Calculated properties

Compound, Symmetry, Theory, Hydrostatic piezoelectric coefficient [pC/N], Least principal strain coefficient in a field along the polar axis [pC/N], Largest piezoelectric shear coefficient [pC/N], Largest coupling of a shear thickness vibration [%], Sensing figure of a clamped film [GV/m]
Ba4Lu6O13, "Iba2, #45", DFT-r2SCAN, 3.5, -0.1, 3.3, 0.3, 2.9